Simulation summary

Calculations on Pt<sub>5</sub>Ga in C2/m, no. 12 with r2SCAN yield a G-modulus of 49.1 GPa, an elastic modulus (E) of 138 GPa, a Poisson's ratio σ of 0.41, a ρ of 19.2 g/cc, a bulk modulus of 247 GPa and a universal anisotropic index of 1.2.

With r2SCAN+rVV10, we obtain for Sm<sub>2</sub>NiGeRu<sub>2</sub>O<sub>12</sub> in P312, no. 149 a G-modulus of 70 GPa and an elastic modulus (E) of 185 GPa.